Computed values

According to r2SCAN meta-GGA, trigonal Ga3HfN4 (P3m1, No. 156) has a density ρ of 7.83 g/cm³, a signed distance to the hull of all other phases (positive above) of 239 meV/atom, a cohesion energy of 5.00 eV atom⁻¹ and a total density of states (TDOS) at EF of 0.22 per eV per atom.